Calculated properties

Task: estimate the HSE06 hybrid DFT result for the N–Y complex (N$_\text{O}$–Y$_\text{Al}$) in sapphire (Al$_2$O$_3$) (remark: the host may rearrange around N_O–Y_Al(+3)).
Answer: net spin moment (charge +3) 0 μB

Task: estimate the HSE06 hybrid DFT result for the C–W complex (C$_\text{O}$–W$_\text{In}$) in bixbyite In$_2$O$_3$ (Ia$\bar{3}$, No. 206) (remark: a level of C_O–W_In may be missing).
Answer: net spin moment (charge +3) 0 μB and net spin moment (charge +1) 0 μB